Computed values

| Compound | Symmetry | Case | Theory | Result |
|---|---|---|---|---|
| Ag5BiSe6 | C2/m | - | DFT (r2SCAN) | ε2 at 0.5 eV excluding the intraband (Drude) term 73; ε2 at 0.75 eV excluding the intraband (Drude) term 41; ε2 at 1 eV excluding the intraband (Drude) term 23; ε2 at 1.25 eV excluding the intraband (Drude) term 16; ε2 at 1.5 eV excluding the intraband (Drude) term 9.8; ε2 at 2 eV excluding the intraband (Drude) term 6.6 |
| BaCu2ZrS4 | I222 | - | DFT (r2SCAN) | electron density-of-states effective mass 1.5 mₑ; electron effective density of states (Nc) at 300 K 4.7e+19 cm^-3; spacing of the two lowest CBs 0.22 eV; effective mass of holes 0.70 mₑ; density of states effective mass of holes 0.77 mₑ; VB effective density of states at 300 K 1.7e+19 cm^-3 |
| Ba3Mg2Sn9 | #71 | - | DFT (r2SCAN) | average Ba Bader charge 1.24 e; average Mg Bader charge 1.46 e; average Sn Bader charge -0.74 e |
| CdGeIn2O5 | #156 | on the lattice of CdGeGa2O5 | TASK | electron effective mass m* 0.27 mₑ |
| C12H12FN5O3 | #2 | - | r2SCAN+rVV10 | electron effective mass along a direction 28° from [100] 5.1 mₑ; electron effective mass at 12° from [111] 20 mₑ; conduction-band effective mass at 7° to the b direction 27 mₑ |
| MgBe2S3 | #9 | Al substituting for Be (Al_{Be}), site 4a at 0.5 0.24 0.99, in the growth that favours it most | r2SCAN with HSE06 band edges | E_form at the VBM (q = +1) -2.49 eV |
| Mn3Pd12Ag | #123 | - | DFT (r2SCAN) | elastic stiffness constant C11 200 GPa; elastic stiffness constant C12 143 GPa; elastic stiffness constant C13 141 GPa; elastic stiffness constant C33 202 GPa; elastic stiffness constant C44 77.6 GPa; elastic stiffness constant C66 80.5 GPa |
| Sc3TiNi4 | P4/mmm | - | G₀W₀@r2SCAN | inelastic lifetime τ of 2 eV electrons in the G0W0 approximation 4.6 fs; electron IMFP at 2 eV (G0W0) 1.1 nm; electron IMFP at 5 eV (G0W0) 0.38 nm; G0W0 hole lifetime at 2 eV 5.6 fs; G0W0 hole inelastic mean free path at 2 eV 0.8 nm |